First-principles data

Calculations on MoTe2O7 in P21/c with DFT-r2SCAN yield a conduction-band effective mass of 3.70 m0. Calculations on Ba$_{2}$Sr$_{5}$Ca$_{3}$ in C2/m, No. 12 with DFT-r2SCAN yield an electron population outside the atomic regions per formula unit of 0.41. With HSE06+SOC, we obtain for BaPt$_{4}$As$_{6}$ in C2/c, No. 15 a σ$_{3}$/τ (undoped, 300 K) of 6e-06 ×10¹⁸ per Ω m s, a σ$_{3}$/τ (undoped, 600 K) of 0.0094 ×10¹⁸ per Ω m s and a σ$_{3}$/τ (undoped, 900 K) of 0.14 ×10¹⁸ per Ω m s. With DFT-r2SCAN, we obtain for Bi2MgMnS4Br2 in C2/m a magnitude of C$_{Q}$(Mg) of 1.98 MHz, a maximum magnesium nuclear quadrupole resonance (NQR) frequency of 0.537 MHz, a main component V$_{zz}$ of the EFG tensor at Mn of -3.51 ×10²¹ V/m², a Mn quadrupolar asymmetry parameter η$_{Q}$ of 0.29, a magnitude of C$_{Q}$(Mn) of 28.0 MHz and a maximum manganese nuclear quadrupole resonance (NQR) frequency of 8.27 MHz.